B-type Gd2O3; DFT (PBEsol); cell volume 424.7 Å³; number of atoms in the cell 30; volume per atom 14.16 Å³
intermetallic MoCo2 (space group Fd-3m); PET-OMat-S (machine-learned potential); volume of the unit cell 287.4 Å³; number of atoms in the cell 24; volume per atom 11.97 Å³
ZrWN2 (zirconium tungsten nitride) (space group P-6m2); DFT (r2SCAN); volume of the unit cell 51.07 Å³; number of atoms in the cell 4
CoTiI5 (cobalt titanium iodide) (space group Cmme); r²SCAN+U+rVV10; volume of the unit cell (Z = 4) 1077 Å³